Computed values

crystal	method	remark	electronic dielectric constant	static dielectric constant ε<sub>0</sub>
a-Ta<sub>0.67</sub>Ti<sub>0.13</sub>Ge<sub>0.12</sub>Hf<sub>0.08</sub>O<sub>2.335</sub>	r2SCAN+rVV10	a learned potential made the glass	4.30	18.3
a-H-B-Si (36 at.% B and 27 at.% Si, balance H, ρ = 2.069 g/cm³)	r2SCAN+rVV10	a learned potential made the glass	11.6	16.2
a-In<sub>0.57</sub>Ga<sub>0.24</sub>Sn<sub>0.19</sub>O<sub>1.59</sub>	r2SCAN+rVV10	a learned potential made the glass	4.26	15.2
a-La<sub>0.59</sub>Hf<sub>0.31</sub>Pb<sub>0.05</sub>Te<sub>0.05</sub>O<sub>1.655</sub>	r2SCAN+rVV10	a learned potential made the glass	4.29	24.1
a-Ta<sub>0.57</sub>Ti<sub>0.43</sub>O<sub>2.285</sub>	r2SCAN+rVV10	a learned potential made the glass	4.77	24.8
a-Si<sub>0.69</sub>Ba<sub>0.25</sub>Al<sub>0.06</sub>O<sub>1.72</sub>	r2SCAN+rVV10	a learned potential made the glass	2.44	7.19
a-Si<sub>0.66</sub>Al<sub>0.22</sub>Ca<sub>0.12</sub>O<sub>1.77</sub>	r2SCAN+rVV10	a learned potential made the glass; the cells have voids	2.36	5.77
amorphous aluminum silicon oxynitride (Si/(Al+Si) = 0.35, N/(N+O) = 0.2)	r2SCAN+rVV10	a learned potential made the glass	2.95	8.07
a-Ge<sub>0.21</sub>As<sub>0.18</sub>Te<sub>0.47</sub>Se<sub>0.14</sub>	r2SCAN+rVV10	a learned potential made the glass	14.1	24.5
a-Hf<sub>0.51</sub>Al<sub>0.34</sub>La<sub>0.15</sub>O<sub>1.755</sub>	r2SCAN+rVV10	a learned potential made the glass	3.88	17.1
a-Ta<sub>0.5</sub>Ti<sub>0.35</sub>Bi<sub>0.15</sub>O<sub>2.175</sub>	r2SCAN+rVV10	a learned potential made the glass	4.79	25.7
a-Ga<sub>0.12</sub>As<sub>0.33</sub>Se<sub>0.55</sub>	r2SCAN+rVV10	a learned potential made the glass	8.40	13.5
a-Sn<sub>0.52</sub>In<sub>0.38</sub>Zn<sub>0.1</sub>O<sub>1.71</sub>	r2SCAN+rVV10	a learned potential made the glass	4.40	17.5
amorphous Sb21In20Ge6Se53	r2SCAN+rVV10	a learned potential made the glass	11.8	32.0
a-In<sub>0.41</sub>Sn<sub>0.23</sub>Zn<sub>0.22</sub>W<sub>0.14</sub>O<sub>1.715</sub>	r2SCAN+rVV10	a learned potential made the glass	4.29	15.8